Simulation summary

1. a-Ge44Te50Se6 (at.%): r2SCAN with HSE06's shift (remark: a learned potential made the glass) refractive index at 1550 nm 4.656
2. a-In14Sb34S52 (at.%): r2SCAN with HSE06's shift (remark: a learned potential made the glass) refractive index at 1550 nm 3.565
3. a-Sb57Te28Se15 (at.%): r2SCAN with HSE06's shift (remark: a learned potential made the glass) refractive index at 1550 nm 5.219
4. a-Ge5Te63Se32 (at.%): r2SCAN with HSE06's shift (remark: a learned potential made the glass) refractive index at 1550 nm 4.291
5. a-Ge8Sb9Te83 (at.%): r2SCAN with HSE06's shift (remark: a learned potential made the glass) refractive index at 1550 nm 5.027
6. a-In7Ge9Te72S12 (at.%): r2SCAN with HSE06's shift (remark: a learned potential made the glass) refractive index at 1550 nm 4.158
7. amorphous Ge15Se68Te17: r2SCAN with HSE06's shift (remark: a learned potential made the glass) refractive index at 1550 nm 2.841
8. amorphous Ge20Se73S7: r2SCAN with HSE06's shift (remark: a learned potential made the glass) refractive index at 1550 nm 2.400